Simulation summary

[r²SCAN] Co3RuGeSi3 (No. 146) (remark: another spin order may be lower): total magnetic moment per formula unit = 1.21 μB
[PBE] CoCdO2 (No. 47): total magnetic moment per formula unit = 0.00 μB
[r²SCAN] V2LaSr2O7 (No. 12): total magnetic moment per formula unit = 0.00 μB
[r²SCAN] Ni2B (No. 140): total magnetic moment per formula unit = 0.00 μB
[r²SCAN] CuY2 (No. 12): total magnetic moment per formula unit = 0.7 μB
[r2SCAN+U] Ni4MgO8 (No. 166): total magnetic moment per formula unit = 0.00 μB
[PBE] HfIr2 (P63/mmc): total magnetic moment per formula unit = 0.00 μB
[r²SCAN] VW4Ge (I4/mmm): total magnetic moment per formula unit = 0.00 μB
[TPSS] Sc3Mn2IrGe3 (Amm2) (remark: other calculations of this phase find no net moment): total magnetic moment per formula unit = 6.17 μB
[r²SCAN] beta-Lu2Si2O7: total magnetic moment per formula unit = 0.00 μB
[r²SCAN] Pt2IrNi3 (No. 156): total magnetic moment per formula unit = 0.00 μB
[r²SCAN] SrGa2P2 (P63/mmc): total magnetic moment per formula unit = 0.00 μB
[PBE] Gd4N2S3 (No. 58): total magnetic moment per formula unit = 0.00 μB
[PBEsol] Mo3WCr2Pd2N2 (Fmmm) (remark: another spin order may be lower): total magnetic moment per formula unit = 0.55 μB
[r2SCAN+U] VPdRbF6 (No. 216): total magnetic moment per formula unit = 4.00 μB
[r²SCAN] Pd7NaO12 (No. 204): total magnetic moment per formula unit = 0.00 μB